WO3 in P-421m was studied in PET-OMAD-S (machine-learned potential), where its volume of the unit cell (16 atoms) equals 222.9 Å³ and its volume per atom equals 13.93 Å³. Within r2SCAN meta-GGA, AlCa10O50Si10TaTi8 in No. 2 is found to have a cell volume V of 920.0 Å³, a number of formula units Z of 1 and a volume per atom of 11.50 Å³. Within SevenNet-0 (machine-learned potential), Ge3MnNi2Pd3 in No. 38 is found to have a unit cell volume (18 atoms) of 257.4 Å³. C5Si7 in No. 157 was studied in DFT-LDA, where its unit cell volume equals 137.1 Å³ and its number of formula units Z equals 1. CoPt3Ni3 in Imm2 was studied in DFT (PBEsol), where its unit-cell volume (14 atoms) equals 176.4 Å³. Within SevenNet-l3i5 (machine-learned potential), Ti3TaSi8 in Cm is found to have a unit cell volume of 350.7 Å³, a number of atoms in the cell of 24 and a volume per atom of 14.61 Å³. Within WC, antifluorite Na2S in Fm-3m is found to have a volume of the unit cell (Z = 4) of 277.0 Å³. Within r2SCAN+U, F12Ni3Rb2Tl in No. 166 is found to have a conventional cell volume (hexagonal axes, 54 atoms) of 827.8 Å³. Within DFT (PBEsol), CHf4NSi2 in No. 164 is found to have a conventional cell volume (8 atoms) of 118.6 Å³. BCNa in No. 194 was studied in vdW-DF3-opt1, where its cell volume equals 56.61 Å³ and its number of formula units Z equals 2. Li3Sb2Y in No. 164 was studied in r2SCAN meta-GGA, where its unit-cell volume (6 atoms) equals 127.9 Å³. Al2NiPtRu in No. 107 was studied in DFT (PBE), where its unit-cell volume equals 138.3 Å³ and its number of formula units Z equals 2. Within MACE-MPA-0 (machine-learned potential), AlN2Sc in No. 141 is found to have a conventional cell volume (16 atoms) of 160.7 Å³. C3MoNbV2 in No. 160 was studied in vdW-DF-cx, where its unit cell volume (hexagonal axes) equals 225.4 Å³ and its number of formula units Z equals 3. AsP5Sn6 in No. 8 was studied in SCAN+rVV10, where its unit-cell volume (Z = 2) equals 623.1 Å³. BiSc23Al40O96 in C222 was studied in r2SCAN meta-GGA, where its unit cell volume equals 3200 Å³ and its number of atoms in the cell equals 320. P2Si2TaTi in No. 99 was studied in r2SCAN meta-GGA, where its volume of the conventional unit cell equals 89.22 Å³, its number of formula units Z equals 1 and its volume per atom equals 14.87 Å³. zinc blende GeSi in No. 216 was studied in PET-MAD-S 1.6 (machine-learned potential), where its conventional cell volume (8 atoms) equals 171.3 Å³. Au2Ba3P4Zn2 in No. 164 was studied in r2SCAN meta-GGA, where its unit cell volume equals 268.0 Å³, its number of formula units Z equals 1 and its volume per atom equals 24.36 Å³. Within MACE-MPA-0 (machine-learned potential), CN2Nb2V in No. 38 is found to have a unit cell volume (Z = 2) of 125.3 Å³. Within Hartree-Fock, geikielite (MgO3Ti) is found to have a conventional cell volume (hexagonal axes, Z = 6) of 307.2 Å³. L12 Al3U was studied in r2SCAN meta-GGA (remark: not the ground state), where its unit cell volume (4 atoms) equals 78.92 Å³ and its volume per atom equals 19.73 Å³. Within r2SCAN meta-GGA, LiNiPt2 in No. 65 is found to have a volume of the unit cell of 103.8 Å³ and a number of formula units Z of 2. HfS8Ti2Zr in No. 21 was studied in DFT (PBEsol), where its volume of the conventional unit cell (24 atoms) equals 501.7 Å³.